Simulation summary

Compound; Space group; Theory; Result
TiSiC₂; P6₃mc, no. 186; PBEsol; "unit-cell volume (8 atoms) 92.45 Å³; volume per atom 11.56 Å³"
TiW₂; P3̄m1, no. 164; PET-MAD-S 1.6 (machine-learned potential); "unit cell volume (Z = 1) 47.92 Å³; volume per atom 15.97 Å³"
TiNb₂Mo; F4̄3m, no. 216; PBEsol; "volume of the conventional unit cell 263.1 Å³; number of atoms in the cell 16; volume per atom 16.44 Å³"
Mo2Ru; I4/mmm; PBEsol; "cell volume 89.20 Å³; number of formula units Z 2"
lanthanum dioxymonocyanamide (La₂O₂(CN₂)); P3̄m1, no. 164; PBE; "cell volume 117.5 Å³; number of formula units Z 1"
TaPd; P4/nmm, no. 129; PBE; "unit-cell volume 66.88 Å³; number of atoms in the cell 4"
Mn₄OF₆; Ccce, no. 68; PBE+U; volume of the conventional unit cell (Z = 4) 553.5 Å³
TiIrZnAl; F-43m; PET-OMat-S (machine-learned potential); "unit cell volume 234.2 Å³; number of atoms in the cell 16"
Hg3GeO4; P1; r2SCAN+D3(BJ); "volume of the conventional unit cell 139.5 Å³; number of formula units Z 1"
Li₉MgIrPd₇In₆; P2, no. 3; r2SCAN+rVV10; "unit cell volume (Z = 1) 377.0 Å³; volume per atom 15.71 Å³"
In₂BBi₃; Cm, no. 8; PET-OMAD-S (machine-learned potential); "volume of the conventional unit cell (Z = 2) 305.0 Å³; volume per atom 25.42 Å³"
Ru₆CuRhAl₁₆; C2/m, no. 12; PBEsol; unit cell volume (48 atoms) 663.2 Å³
ZrTiPd₂Sn₂; P4̄m2, no. 115; PBEsol; volume of the unit cell (6 atoms) 120.6 Å³
MoSTe; R3m, no. 160; r2SCAN+D3(BJ); cell volume V (hexagonal axes, Z = 3) 189.6 Å³
La₂HfO₅; Pnma, no. 62; HSE06; "cell volume (32 atoms) 522.6 Å³; volume per atom 16.33 Å³"
RbTiSbO4; P21/m; r2SCAN; "conventional cell volume 266.0 Å³; number of formula units Z 2"